Crystal	Space group	Case	Functional	Electronic relative permittivity εel provided to AMSET
chalcopyrite ZnSiSb2	-	temperature: 600, bands: hse06, carriers: holes, doping: 19	perturbation theory (r2SCAN)	14.2
SnS	P213	temperature: 300, bands: hse06, carriers: holes, doping: 19	perturbation theory (r2SCAN)	10.4